Computed values

Task: estimate the MACE-MPA-0+D3(BJ) (machine-learned potential) result for pyrite-type SiN2.
Answer: unit cell volume (Z = 4) 86.98 Å³

Task: estimate the MACE-MPA-0+D3(BJ) (machine-learned potential) result for Ta2Ba4O9 (P63/m, #176).
Answer: unit cell volume (30 atoms) 539.9 Å³

Task: estimate the PBE result for Ni2Gd3 (Pnma, #62).
Answer: unit cell volume (20 atoms) 472.8 Å³

Q: What does r2SCAN give for ScLaBaO4 (I4mm, #107)?
A: The unit cell volume (14 atoms) is 214.8 Å³.

Task: estimate the r2SCAN+D3(BJ) result for SrBaFr2F6 (Fm-3m, #225).
Answer: unit cell volume (40 atoms) 946.3 Å³ and volume per atom 23.66 Å³

Q: What does r2SCAN give for Be2RaN2 (I4/mcm, #140)?
A: The unit cell volume (20 atoms) is 285.0 Å³ and the volume per atom is 14.25 Å³.

Task: estimate the HSEsol result for Ba2PtIrSb2 (P-6m2).
Answer: unit cell volume 171.0 Å³, number of formula units Z 1 and volume per atom 28.50 Å³

Q: What does r2SCAN give for AgLiBr2 (P-4m2, #115)?
A: The unit cell volume is 110.5 Å³, the number of atoms in the cell is 4 and the volume per atom is 27.62 Å³.